compound  symmetry  system  functional  density of states within about 0.2 eV of the Fermi level [states/eV per atom]
Zn4Cu2Mg  I4/mmm  -  r2SCAN  0.295
InIr4Sr2Ge3  P-4m2  in the Ca2Ir4InGe3 lattice  mBEEF  0.422